DFT results

According to r2SCAN meta-GGA, a neutral Si-site vacancy in Li5Si2BO8 (Pc) has a change in total supercell magnetisation on introducing a vacancy of 0.00 μB.
At the r2SCAN meta-GGA level, a neutral Al-site vacancy in NaAlSe2 (I4/mcm) shows a change in total supercell magnetisation on introducing a vacancy of 1 μB.
At the r2SCAN meta-GGA level, a neutral O vacancy in Ra2FeNbO6 (Fm-3m) shows a change in total supercell magnetisation on introducing a vacancy of 0.19 μB.
At the r2SCAN meta-GGA level, a neutral O-site vacancy in Sr2AlNbO6 (Fm-3m) shows a change in total supercell magnetisation on introducing a vacancy of 0.00 μB.
According to r2SCAN meta-GGA, a neutral Si-site vacancy in spodumene (LiAlSi2O6) has a change in total supercell magnetisation on introducing a vacancy of 0.00 μB.